First-principles data

Calculations on Fe₇₁B₂₄W₅ amorphous alloy with DFT (r2SCAN) (remark: a learned potential made the glass) yield a density of 8.130 g/cm³, a mean coordination of 12.13, a mean bond length of 2.470 Å and a formation energy of 0.030 eV/atom. With DFT (r2SCAN), we obtain for Mn₂CrSbN [P4/mmm, No. 123] a largest spin moment within a sphere of 3.54 μB. With DFT (r2SCAN), we obtain for SnGa₂Ba₃Si [Imm2, No. 44] a resistivity times mean free path along worst axis of 367 ×10⁻¹⁶ Ω m². Calculations on PtW₄ [R3̄m, No. 166] (lattice parameters set to V₄Pt values) with DFT (r2SCAN) (remark: doubtful) yield a Drude plasma energy (along c) of 6.810 eV. Calculations on CdPb3Se3Te [R3m] with revTPSS (remark: doubtful: it relaxed to a cell whose proportions differ from the given one's by over 8%) yield a volume of 30.6 Å³/atom. Calculations on substitutional N on the O site (N_O) in PdGeO₄ [C2/m, No. 12] (4i site at (0.39, 0, 0.14)) with hybrid DFT (HSE06) yield a transition level above valence band (0/-1) of 2.10 eV and a transition level below conduction band (0/-1) of 1.01 eV. Calculations on RbLuZnSe3 [Cmcm] with r2SCAN + spin-orbit coupling yield a valence spin splitting of 0.00 meV, a valence spin splitting coefficient α of 0.00 eV Å, a conduction spin splitting of 0.00 meV and a conduction spin splitting coefficient α of 0.00 eV Å. With r2SCAN+U, we obtain for VSrO₃ [P1̄, No. 2] an isochoric specific heat at 298 K of 0.516 J/(g K). With DFT (r2SCAN), we obtain for CrNbSc₂C₃ [Cmcm, No. 63] an energy of formation of -0.55 eV/atom. With r2SCAN+rVV10, we obtain for the (211) face of Bi₄Pt₃La₃ [I4̄3d, No. 220] (terminated by Bi over La and, on the other side, terminated by La over Bi) a mean surface energy of 1.01 J/m² and a mean tensile surface stress averaged over directions of 1.0 N/m. With r2SCAN+rVV10, we obtain for CaN₂Cl₂ [C2/m, No. 12] an energy of formation of -1.68 eV/atom. Calculations on CuCo₂Ru [I4̄m2, No. 119] with PBEsol+DMFT yield a largest lasting moment of a d shell in the paramagnet of 0.880 μB, a largest instantaneous moment of a d shell of 1.675 μB and a mass enhancement of the quasiparticles of 2.051. Calculations on Co₃Ru₂ [C2/m, No. 12] with DFT-PBEsol yield a net moment of 0.86 μB/atom. Calculations on PdV₂SrS₈ [P3̄, No. 147] with LDA+U yield a hole mass (harmonic mean over directions) of 0.875 m_e, a shear modulus (Hill average) of 20.94 GPa, a Young's modulus (Hill average) of 55.14 GPa, an elastic constant C11 of 73.23 GPa and an elastic constant C12 of 37.48 GPa. Calculations on NaHSeO₄ [P2₁/c, No. 14] with DFT (r2SCAN) yield an energy above hull of 0.0 meV/atom, a cohesive energy of 3.62 eV/atom and a density of 3.07 g/cm³. With r2SCAN+rVV10, we obtain for the Mössbauer signal from 119Sn nuclei in SnIn₂MnI₆ [R3, No. 146] an isomer shift against CaSnO3 or SnO2 (Sn) of 3.98 mm/s, a quadrupole splitting (Sn) of -0.07 mm/s, a field gradient Vzz (Sn) of 0.80 ×10²¹ V/m² and a field gradient's asymmetry (Sn) of 0.26. Calculations on Ru3Ir4Co [Amm2] (+3% uniaxial strain along [100]) with DFT (r2SCAN) yield a density of states within about 0.2 eV of the Fermi level of 1.082 states/eV per atom, an energy relative to the unstrained cell of 15.61 meV/atom and a uniaxial stress, positive in tension of 11.94 GPa. With DFT (r2SCAN), we obtain for Au₂CaSr [Amm2, No. 38] a reflectance (450 nm) of 38 %, a reflectance (550 nm) of 39 %, a reflectance (633 nm) of 59 % and a reflectance (650 nm) of 60 %. Calculations on substitutional Zn on the Y site (Zn_Y) in a-Y₀.₄O₀.₆ with hybrid DFT (HSE06) (remark: this method missed its lab check; a learned potential made the glass) yield a standard deviation over sites of the vertical level above valence band (charge 0 to -1) of 0.33 eV. With DFT (r2SCAN), we obtain for the (10-10) surface of Re2B [P63/mmc] a work function of 5.08 eV. Calculations on PtNb2S6 [P-1] (Cm order) with PBEsol+DMFT yield a largest lasting moment of a d shell in the paramagnet of 0.207 μB, a largest instantaneous moment of a d shell of 1.680 μB and a mass enhancement of the quasiparticles of 1.140. With DFT (r2SCAN), we obtain for LuGd₇O₁₂ [I2₁2₁2₁, No. 24] a calculated least direct gap of 3.98 eV. Calculations on Sn₃Ti₁₀Sb₃ [P6̄2m, No. 189] with DFT (r2SCAN) yield a plasma frequency of 1.85 eV, a rms Fermi velocity of 2.26 ×10⁵ m/s, a resistivity times mean free path of 34.8 ×10⁻¹⁶ Ω m², a lowest plasma frequency of 1.36 eV, a highest plasma frequency of 2.56 eV and a resistivity times mean free path along best axis of 19.2 ×10⁻¹⁶ Ω m². Calculations on Au₂Ni [Cmmm, No. 65] (ordered variant in Amm2) with DFT (r2SCAN) (remark: doubtful) yield a density of states within about 0.4 eV of the Fermi level of 1.185 states/eV per atom. Calculations on Bi₄Au₃AgBa₂ [P4̄m2, No. 115] with r2SCAN+rVV10 yield an electrons per atom (filled shells, Ba 5p) of 6.0, a band centre from the Fermi level (filled shells, Ba 5p) of -14.12 eV, an electrons per atom (filled shells, Ag 4d) of 9.9, a band centre from the Fermi level (filled shells, Ag 4d) of -4.92 eV, an electrons per atom (filled shells, Au 5d) of 9.7 and a band centre from the Fermi level (filled shells, Au 5d) of -4.72 eV. Calculations on Ru₃La₄C₅ [C2/m, No. 12] with DFT (r2SCAN) yield a states at the Fermi level per eV per atom of its element (La 5d) of 0.44, a states at the Fermi level per eV per atom of its element (La 4f) of 0.059, a states at the Fermi level per eV per atom of its element (Ru 4d) of 0.66 and a states at the Fermi level per eV per atom of its element (C 2p) of 0.15. Calculations on Ca5Sb3F [I4/mcm] with r2SCAN+rVV10 yield a mean on site force constant (Ca) of 71 N/m, a mean on site force constant (Sb) of 83 N/m and a mean on site force constant (F) of 77 N/m. With DD-RSH-CAM with spin-orbit coupling, we obtain for ZrAgRbSeS₂ [P2₁/m, No. 11] a calculated band gap of 1.54 eV. Calculations on LaMgZn2In [I-4m2] with DFT (r2SCAN) yield a bulk modulus of 63 GPa. Calculations on ZrCeBa₃S₆ [R3̄c, No. 167] (evaluated at temperature T = 300 K) with r2SCAN+rVV10 yield a frequency below which heat is carried (50%) of 37 cm-1 and a frequency below which heat is carried (90%) of 120 cm-1. With N12, we obtain for CuTaO3 [R-3c] a lowest optical phonon at the zone centre (negative if imaginary) of 32.98 cm⁻¹. With r2SCAN+rVV10 shifted to the HSE06 gap, we obtain for ThAu₂K₂Te₄ [C2/m, No. 12] a calculated onset above band gap of 0.60 eV, an onset of direct absorption at 10 per μm of 2.12 eV, a direct absorption at 589 nm of 9.3 per μm and an efficiency of an ideal solar cell 0.5 μm thick by direct absorption of 16.9 %.